Computed values

## Hg2Cd2S3Se in P4/mmm, using the Pb2Cd2S3Se cell parameters
BEEF-vdW results
N(E) within ~0.2 eV of EF: 0.322 states/eV per atom

## GdPtSi in I4_1md
hybrid DFT (HSE06) results
remark: doubtful: it includes the strain energy of another functional's geometry
formation energy: -1.24 eV/atom

## lead(II) metavanadate in C2/m
HSEsol results
lowest ω_opt(Γ) (< 0 if imaginary): 53.48 cm⁻¹

## SrInSn in P-6m2
DFT (r2SCAN) results
tin 5p occupation number per atom: 3.3
occupied Sn 5p band center relative to the Fermi level: -2.75 eV